{"formula": "Sr₂Pt₃Ge₅", "sg": "Ibam", "xc": "r2SCAN", "ΔEf [eV atom⁻¹]": -0.8}
{"formula": "CsHgAsSe₃", "sg": "P2₁/c", "xc": "r2SCAN+rVV10", "conduction-band density-of-states effective mass [m0]": 1.9, "effective conduction band density of states (300 K) [cm^-3]": 6.5e+19, "energy of the next conduction band above the lowest one [eV]": 0.00, "hole effective mass [m0]": 2.1, "mdh* [m0]": 3.8, "effective DOS Nv (T = 300 K) [cm^-3]": 1.8e+20}
{"formula": "Sc₄NiIn₃", "sg": "P4/mmm", "case": "spin-unpolarized", "xc": "PBEsol", "calculated Eg [eV]": 0.0}
{"formula": "ZrCuAg2", "sg": "Pmm2", "xc": "r2SCAN", "stiffness matrix element C11 [GPa]": 139, "stiffness matrix element C12 [GPa]": 96.6, "stiffness matrix element C13 [GPa]": 99.9, "stiffness matrix element C22 [GPa]": 132, "stiffness matrix element C23 [GPa]": 109, "stiffness matrix element C33 [GPa]": 129}
{"formula": "Y₃CoIn₃Si₂", "sg": "P6̄2m", "xc": "r2SCAN", "mean atomic volume [Å3/atom]": 21}
{"formula": "Ag₃VTe₄", "sg": "P4̄3m", "xc": "PBEsol", "ΔEf [eV atom⁻¹]": -0.1}
{"formula": "CuCd₂InS₄", "sg": "I4̄2m", "xc": "r2SCAN", "remark": "signs depend on the cell's orientation", "piezoelectric constant e14 [C m⁻²]": 0.28, "piezoelectric constant e36 [C m⁻²]": 0.28}
{"formula": "TcCo2In8", "sg": "Cmmm", "xc": "r2SCAN", "bulk elastic modulus [GPa]": 77}